First-principles data

Formula	Symmetry	Theory	Result
Dy4UC4	C2/m	r2SCAN	shear modulus 70 GPa; Young's modulus 174 GPa
CuU3O10	P-1	r2SCAN	shear modulus 41.4 GPa; Young's modulus 108 GPa; Poisson ratio 0.31; density 7.56 g/cm³; hydrostatic bulk modulus 84.1 GPa; universal anisotropy index 3.2